Computed values

Q: What does DFT-r2SCAN give for chalcopyrite CdSiP<sub>2</sub>?
A: The constant-volume temperature coefficient of the bandgap at room temperature is -0.28 meV/K, the electron-phonon zero-point renormalization of the band gap (fixed lattice) is -65 meV and the vibrational correction to the static bandgap at room temperature without lattice expansion is -119 meV.

Task: estimate the DFT-r2SCAN result for 2H delafossite YCuO<sub>2</sub>.
Answer: thermal expansion contribution to the band gap temperature coefficient at room temperature 0.02 meV/K, implicit (lattice dilation) part of the zero-point bandgap correction 5 meV and band gap shift at room temperature due to zero-point and thermal lattice expansion 11 meV

Task: estimate the DFT-r2SCAN result for ordered CdTe<sub>0.5</sub>Se<sub>0.5</sub> in I-42d, no. 122.
Answer: thermal expansion contribution to the band gap temperature coefficient at room temperature -0.02 meV/K, implicit (lattice dilation) part of the zero-point bandgap correction -8 meV and band gap shift at room temperature due to zero-point and thermal lattice expansion -9 meV